DFT results

hybrid DFT (HSE06) gives C16H16CuN2S4 (P21/c) a size of the largest magnetic moment inside any copper atomic sphere of 0.46 μB. r2SCAN+rVV10 predicts that BiSc4SnTe2 (P2/m) has an elastic stiffness constant C46 of 17.9 GPa. DFT (r2SCAN) gives CaMg6O8Zn (P4/mmm) an rms thermal displacement of Ca atoms parallel to c at 298 K of 0.062 Å, a Ca RMS displacement ⊥ c at 298 K of 0.054 Å, an rms thermal displacement of Mg atoms parallel to c at 298 K of 0.067 Å, a Mg RMS displacement ⊥ c at 298 K of 0.071 Å, an rms thermal displacement of Zn atoms parallel to c at 298 K of 0.057 Å and a Zn RMS displacement ⊥ c at 298 K of 0.074 Å. DFT (r2SCAN) predicts that Mg3MnNi8 (R3m) has a N(EF) of 0.74 per eV per atom. DFT (r2SCAN) gives NaMg3Al6Si6O18(BO3)3(OH)4 (R3m) a high-frequency dielectric constant ε∞ of 2.63, an ionic permittivity of 3.86, a RI of 1.62, a birefringence of 0.021, a R (below Eg) of 0.056 and an αel of 44.4 Å³ per formula unit. In the lab, it shows a refractive index of 1.65 (dravite, at 589 nm, single value) and a size of the birefringence of 0.018 (dravite, single crystal, at 589 nm, brown natural gem tourmaline). DFT (r2SCAN) predicts that AlCsCuF6 (Pnma) has a calculated band gap Eg of 1.17 eV. r2SCAN+SOC predicts that electrons in Cl11Hg5Tl (C2/m) has a Seebeck coefficient S at T = 600 K and doping concentration 1e+18 cm⁻³ of -542 uV/K, a Seebeck coefficient S at T = 600 K and doping concentration 1e+19 cm⁻³ of -345 uV/K and a Seebeck coefficient S at T = 600 K and doping concentration 1e+20 cm⁻³ of -161 uV/K. DFT (r2SCAN) predicts that NpO5RbTi (C2/c) has an electron effective mass at 4° from the c axis of 1.5 m_e, an electron effective mass along [010] of 18 m_e and an electron effective mass m* along a direction tilted 4° from the reciprocal axis a* of 27 m_e. r2SCAN+rVV10 predicts that a ZrSe2/MoxW1−xTe2 (x = 0.5) heterobilayer (remark: unreliable, as it has next to no gap) has a binding energy Eb of 15.78 meV/Å², a d_interlayer of 3.618 Å and an interfacial dipole of 0.213 eV. DFT-PBEsol gives a (101) film of GdCo2B2 (about 10 Å thick, with Pt for the outermost Co) an average nearest-neighbor distance of 2.149 Å, a thickness between the outermost atoms of 8.765 Å and a nearest-neighbour separation between a substitutional atom and the host film of 2.010 Å. DFT (r2SCAN) gives F6RhRu (R-3) an rms thermal displacement of Rh atoms parallel to c at 298 K of 0.070 Å, a Rh RMS displacement ⊥ c at 298 K of 0.075 Å, an rms thermal displacement of Ru atoms parallel to c at 298 K of 0.071 Å, a Ru RMS displacement ⊥ c at 298 K of 0.074 Å, an rms thermal displacement of F atoms parallel to c at 298 K of 0.107 Å and a F RMS displacement ⊥ c at 298 K of 0.099 Å. DFT (r2SCAN) predicts that CoCuPt4Ru2 (P4/mmm) ((001) biaxial strain, ε = -0.5%) (remark: doubtful) has an orbital contribution to the magnetic moment of the most magnetic element of 0.077 μB, an E_strain of 0.672 meV/atom and an average of the two in-plane principal stresses (tension taken as positive) of -1.373 GPa. DFT (r2SCAN) gives Al2Ga3P3Sb2(100) surface (Imm2) (t_film = 8.1 Å) a surface EA of 4.09 eV. r2SCAN+rVV10 with HSE06 band edges gives the V_Hg defect in Hg3Rb2S4 (Ibam) (8g (0, 0.34, 0.25), in the defect's most favourable growth limit) (remark: further charges may be stable) a defect formation energy at mid-gap of 0.93 eV. DFT (r2SCAN) predicts that Au4MgMn (P4/mmm) has an elastic stiffness constant C11 of 121 GPa, an elastic stiffness constant C12 of 115 GPa, an elastic stiffness constant C13 of 104 GPa, an elastic stiffness constant C33 of 192 GPa, an elastic stiffness constant C44 of 49.4 GPa and an elastic stiffness constant C66 of 67.1 GPa. DFT (r2SCAN) predicts that La2O5Se2Zr2 (I4/mmm) (600 K) has a cubic anharmonicity of the forces at classical thermal amplitudes as a percentage of the harmonic term of 22, a four-phonon share of heat-carrying phonon scattering in per cent of 12 and a coherence contribution to lattice thermal conductivity in percent of 11. DFT-PBEsol gives Zr2HgGa (P4/mmm) a calculated band gap Eg of 0.00 eV. r2SCAN+rVV10 with HSE06 band edges predicts that the V_B defect in BSe3Tl3 (P21/m) (at the defect's most favorable μ limit) (remark: further charges may be stable) has an E_f(q = +1, EF = E_VBM) of 0.47 eV, an E_f(q = -1, EF = E_VBM) of 1.11 eV and an E_f(q = -3, EF = E_VBM) of 2.36 eV. LDA+U gives BeTe3Zn2 (P3m1) (external pressure of 2 GPa) a wavenumber of the lowest-lying optical phonon at the Brillouin zone centre (negative if imaginary) of 38.49 1/cm. strained cells' levels (r2SCAN, without spin-orbit coupling) predicts that SnGeSe4 (P4122) (temperature: 900, bands: hse06, carriers: holes, doping: 19) has a valence-band deformation potential of 1.9 eV. DFT (r2SCAN) predicts that AlAs8Ga7 (P3m1) has a cell parameter a of 3.996 Å and a lattice constant c of 26.34 Å. DFT (r2SCAN) gives Cu2P2Ti (P63/mmc) a principal EFG component Vzz at the Ti site of -1.67 ×10²¹ V/m², an electric field gradient asymmetry η at the titanium nucleus of 0.00, a Ti quadrupolar coupling magnitude of 9.95 MHz, a highest nuclear quadrupole resonance frequency of titanium of 2.13 MHz, a principal EFG component Vzz at the Cu site of 0.45 ×10²¹ V/m² and an electric field gradient asymmetry η at the copper nucleus of 0.00. DFT (r2SCAN) predicts that Au3In4MgSr2 (P-4m2) has an interband imaginary permittivity ε″ at 0.5 eV of 67, an interband imaginary permittivity ε″ at 0.75 eV of 31, an interband imaginary permittivity ε″ at 1 eV of 17, an interband imaginary permittivity ε″ at 1.25 eV of 11, an interband imaginary permittivity ε″ at 1.5 eV of 11 and an interband imaginary permittivity ε″ at 2 eV of 13. r2SCAN+U+rVV10 shifted to the HSE06 gap predicts that Cl2F2Ni (P4/mbm) has a long-wavelength refractive index of 1.77, a high-frequency dielectric constant ε∞ of 3.14, a refractive index at a wavelength of 589 nm of 1.81, a Δn (long-wavelength limit) of 0.308, a Δn(589 nm) of 0.335 and an Abbe coefficient of 30.